Computed values

Cl8LiSc3 (space group R-3m) by r2SCAN+rVV10 -> energy above the hull (EAH) 0.0 meV per atom, cohesive energy 4.40 eV atom⁻¹, electronic density of states at the Fermi level N(E_F) 0.23 per eV per atom, band-structure Sommerfeld coefficient γ_band 6.4 mJ/(mol K²), mass per unit volume 2.61 g/cm^3
CrSTe (space group F-43m) by r2SCAN -> C_v(50 K) 22.8 J/(mol K), C_v(100 K) 43.8 J/(mol K), C_v(200 K) 62.7 J/(mol K), C_v(298 K) 68.7 J/(mol K), C_v(600 K) 73.2 J/(mol K), C_v(1000 K) 74.1 J/(mol K)
A15 GeMo3 by PBEsol+DMFT -> electronic specific heat coefficient C_el/T 5.216 mJ/(mol K²)
SnGeOF2 (space group C2/m) by r2SCAN+rVV10 -> C_v(50 K) 33.0 J/(mol K), C_v(100 K) 64.5 J/(mol K), C_v(200 K) 96.0 J/(mol K), C_v(298 K) 109.0 J/(mol K), C_v(600 K) 120.0 J/(mol K), C_v(1000 K) 123.0 J/(mol K)
CoInPdZr (space group F-43m) by r2SCAN -> energy above the hull (EAH) 5 meV per atom, cohesive energy 4.75 eV atom⁻¹, electronic density of states at the Fermi level N(E_F) 0.34 per eV per atom, band-structure Sommerfeld coefficient γ_band 3.24 mJ/(mol K²), mass per unit volume 9.10 g/cm^3
CrMnRuSi (space group F-43m) by r2SCAN -> energy above the hull (EAH) 0.0 meV per atom, cohesive energy 4.83 eV atom⁻¹, electronic density of states at the Fermi level N(E_F) 0.53 per eV per atom, band-structure Sommerfeld coefficient γ_band 4.96 mJ/(mol K²), mass per unit volume 7.66 g/cm^3
Pb-substituted PdSn2 (8 of 16 Sn sites) by r2SCAN (remark: it fails the test of stability) -> relative formation volume -5.57 %, formation enthalpy ΔH_f -0.321 eV/atom, decomposition energy (compound minus competing phases) 0.062 eV/atom
MoNiRuW (space group Pmmm) by r2SCAN -> energy above the hull (EAH) 56 meV per atom, cohesive energy 6.12 eV atom⁻¹, electronic density of states at the Fermi level N(E_F) 0.61 per eV per atom, band-structure Sommerfeld coefficient γ_band 5.80 mJ/(mol K²), mass per unit volume 13.23 g/cm^3, ΔE_f with SOC 0.021 eV atom⁻¹
Ni8Pt2Zn (space group C2/m) by r2SCAN -> energy above the hull (EAH) 62 meV per atom, cohesive energy 4.64 eV atom⁻¹, electronic density of states at the Fermi level N(E_F) 0.91 per eV per atom, band-structure Sommerfeld coefficient γ_band 23.5 mJ/(mol K²), mass per unit volume 11.94 g/cm^3, ΔE_f with SOC -0.085 eV atom⁻¹
LiUO2(PO4)·4H2O (space group P4/n) by r2SCAN+rVV10 -> C_v(50 K) 55 J/(mol K), C_v(100 K) 128 J/(mol K), C_v(200 K) 225 J/(mol K), C_v(298 K) 290 J/(mol K), C_v(600 K) 386 J/(mol K), C_v(1000 K) 437 J/(mol K)
Heusler Rh2MnGe (space group Fm-3m) by r2SCAN -> S_vib at 50 K 8.4 J/(mol K), S_vib at 100 K 37.2 J/(mol K), S_vib at 200 K 89.6 J/(mol K), S_vib at 298 K 125.6 J/(mol K), S_vib at 600 K 193.2 J/(mol K), S_vib at 1000 K 243.6 J/(mol K)
Hf3S4Te4V (space group P3m1), shear strain of +2.4% between the [11-20] and [0001] directions by PBEsol+DMFT -> electronic specific heat coefficient C_el/T 20.45 mJ/(mol K²)
FeCo2 (space group Cmcm) by r2SCAN -> energy above the hull (EAH) 41 meV per atom, cohesive energy 4.81 eV atom⁻¹, electronic density of states at the Fermi level N(E_F) 0.69 per eV per atom, band-structure Sommerfeld coefficient γ_band 4.86 mJ/(mol K²), mass per unit volume 8.56 g/cm^3
amorphous AsSeS (atomic ratio As:Se:S = 45:21:34) by r2SCAN+rVV10 (remark: a learned potential made the glass) -> vibrational entropy (300 K) 4.47 k_B per atom, E_ZPE 32.6 meV per atom
ZrNbVN3 (space group P6322) by PBEsol+DMFT -> electronic specific heat coefficient C_el/T 19.140 mJ/(mol K²)
LaMg9Pd3 (space group C2/m) by r2SCAN -> energy above the hull (EAH) 44 meV per atom, cohesive energy 2.82 eV atom⁻¹, electronic density of states at the Fermi level N(E_F) 0.49 per eV per atom, band-structure Sommerfeld coefficient γ_band 14.9 mJ/(mol K²), mass per unit volume 4.22 g/cm^3